{"formula": "GaNiYGe2", "sg": "Cmmm, #65", "xc": "DFT-r2SCAN", "absorption of a small sphere in water (400 to 700 nm) [μm²/μm³]": 13, "absorption of a small sphere in water (700 to 1350 nm) [μm²/μm³]": 7.7}
{"formula": "TiCoNiGe", "sg": "I-4m2", "xc": "DFT-r2SCAN", "absorption of a small sphere in water (400 to 700 nm) [μm²/μm³]": 8.8, "absorption of a small sphere in water (700 to 1350 nm) [μm²/μm³]": 3.5}
{"formula": "Pt2ZrIn", "sg": "Pmmn", "xc": "DFT-r2SCAN", "absorption of a small sphere in water (400 to 700 nm) [μm²/μm³]": 14, "absorption of a small sphere in water (700 to 1350 nm) [μm²/μm³]": 5.7}
{"formula": "Re2ThLa2N6", "sg": "I4/mmm, #139", "xc": "DFT-r2SCAN", "absorption of a small sphere in water (400 to 700 nm) [μm²/μm³]": 15, "absorption of a small sphere in water (700 to 1350 nm) [μm²/μm³]": 8.4}
{"formula": "Sr2MgZn4Sn3", "sg": "P-4m2", "xc": "DFT-r2SCAN", "absorption of a small sphere in water (400 to 700 nm) [μm²/μm³]": 11, "absorption of a small sphere in water (700 to 1350 nm) [μm²/μm³]": 5.3}
{"formula": "Zn5AuPt4", "sg": "P4/mmm, #123", "xc": "DFT-r2SCAN", "absorption of a small sphere in water (400 to 700 nm) [μm²/μm³]": 22, "absorption of a small sphere in water (700 to 1350 nm) [μm²/μm³]": 4.6}
{"formula": "InZnHf2", "sg": "I4/mmm, #139", "xc": "DFT-r2SCAN", "absorption of a small sphere in water (400 to 700 nm) [μm²/μm³]": 16, "absorption of a small sphere in water (700 to 1350 nm) [μm²/μm³]": 6.7}
{"formula": "SnGeSe3", "sg": "P-31m, #162", "xc": "r²SCAN+rVV10", "absorption of a small sphere in water (400 to 700 nm) [μm²/μm³]": 8.3, "absorption of a small sphere in water (700 to 1350 nm) [μm²/μm³]": 1.9}
{"formula": "RhCoHf2", "sg": "P4/mmm, #123", "xc": "DFT-r2SCAN", "absorption of a small sphere in water (400 to 700 nm) [μm²/μm³]": 14, "absorption of a small sphere in water (700 to 1350 nm) [μm²/μm³]": 7.9}
{"formula": "Al2GaZnSc4", "sg": "R-3m, #166", "xc": "DFT-r2SCAN", "absorption of a small sphere in water (400 to 700 nm) [μm²/μm³]": 14, "absorption of a small sphere in water (700 to 1350 nm) [μm²/μm³]": 2.8}
{"formula": "C15 Co2Sc", "xc": "DFT-r2SCAN", "absorption of a small sphere in water (400 to 700 nm) [μm²/μm³]": 14, "absorption of a small sphere in water (700 to 1350 nm) [μm²/μm³]": 3.5}
{"formula": "Al3Sr3Si2", "sg": "Cmcm, #63", "xc": "DFT-r2SCAN", "absorption of a small sphere in water (400 to 700 nm) [μm²/μm³]": 15, "absorption of a small sphere in water (700 to 1350 nm) [μm²/μm³]": 6.4}
{"formula": "FeSr2O4", "sg": "I4/mmm, #139", "xc": "r²SCAN+U", "absorption of a small sphere in water (400 to 700 nm) [μm²/μm³]": 8.6, "absorption of a small sphere in water (700 to 1350 nm) [μm²/μm³]": 15}
{"formula": "LiPt2", "sg": "Fd-3m", "xc": "DFT-r2SCAN", "absorption of a small sphere in water (400 to 700 nm) [μm²/μm³]": 14, "absorption of a small sphere in water (700 to 1350 nm) [μm²/μm³]": 3.3}
{"formula": "HfTiZnIn", "sg": "P4mm", "xc": "DFT-r2SCAN", "absorption of a small sphere in water (400 to 700 nm) [μm²/μm³]": 16, "absorption of a small sphere in water (700 to 1350 nm) [μm²/μm³]": 5.8}
{"formula": "Nb2PdAu", "sg": "P4/mmm", "xc": "DFT-r2SCAN", "absorption of a small sphere in water (400 to 700 nm) [μm²/μm³]": 16, "absorption of a small sphere in water (700 to 1350 nm) [μm²/μm³]": 3.9}